* Sr₅Mg₁₈Si₁₃ (space group P6̄2m, #189): r2SCAN cell volume V 784.8 Å³, number of formula units Z 1, volume per atom 21.80 Å³
* orthorhombic sodium tetrafluoroborate: PBEsol cell volume V 288.0 Å³, number of formula units Z 4, volume per atom 12.00 Å³
* Sr₄Se₃S (space group Pm3̄m, #221): r2SCAN cell volume V 241.0 Å³, number of formula units Z 1
* SrAg₂GaSn (space group C2, #5): HSE06 cell volume V (Z = 2) 239.4 Å³
* SmAu₄Cd₂ (space group I4/mmm, #139): r2SCAN cell volume V 282.2 Å³, number of formula units Z 2
* Cs₂BaCdAs₂ (space group C2, #5): r2SCAN cell volume V (Z = 8) 1891 Å³, volume per atom 39.40 Å³
* Si₄C₃Ge (space group Amm2, #38): PBEsol cell volume V 201.1 Å³, number of formula units Z 2
* Nb₂WTiC₄ (space group P3m1, #156): r2SCAN cell volume V (8 atoms) 88.51 Å³
* AgH₄C₂N₃S₂ (space group P2₁/c, #14): r2SCAN+D3(BJ) cell volume V 605.5 Å³, number of atoms in the cell 48, volume per atom 12.62 Å³
* C₆H₆O₈N₄F₄ (space group P2₁/c, #14): r2SCAN+rVV10 cell volume V 547.1 Å³, number of atoms in the cell 56, volume per atom 9.770 Å³
* YbRe₂ (space group P6₃/mmc, #194): r2SCAN cell volume V 216.4 Å³, number of atoms in the cell 12
* Ta₃Pd₂ (space group I4/mmm, #139): HSE06 cell volume V (10 atoms) 166.9 Å³
* platinum dialuminide (space group P4/mmm, #123): PBEsol cell volume V 52.38 Å³, number of atoms in the cell 3
* SnGeSi6 (space group Cm): PBEsol cell volume V 350.1 Å³, number of formula units Z 2
* GeBiSe₃ (space group R3̄, #148): r2SCAN+D3(BJ) cell volume V (hexagonal axes, 30 atoms) 834.5 Å³, volume per atom 27.82 Å³
* C₂H₁₀N₂S₅ (space group P2₁2₁2, #18): rVV10 cell volume V 509.4 Å³, number of atoms in the cell 38
* ScPdCuSn (space group F4̄3m, #216): HSE06 cell volume V (16 atoms) 272.0 Å³
* selenium (space group P2₁, #4): PET-MAD-S 1.6+D3(BJ) (machine-learned potential) (remark: doubtful) cell volume V 113.9 Å³, number of atoms in the cell 4
* CeIr₂BeSi (space group P4/nmm, #129): PBE cell volume V (10 atoms) 162.9 Å³
* ErSi (space group Cmcm): MACE-MPA-0 (a learned potential that was trained on PBE), at its own relaxed structure and not DFT's cell volume V 169.4 Å³, number of atoms in the cell 8
* CdGa₂SnP₄ (space group P4̄2m, #111): r2SCAN+rVV10 cell volume V (8 atoms) 180.0 Å³
* iridium (space group Fd3̄m, #227): PBE cell volume V 375.1 Å³, number of atoms in the cell 24
* PbTiO₂S (space group P4/mmm, #123): PBE cell volume V (5 atoms) 78.44 Å³, volume per atom 15.69 Å³
* Nb3Br8 (space group R-3m): B3LYP (remark: it relaxed far from the starting structure) cell volume V (hexagonal axes) 2913 Å³, number of formula units Z 6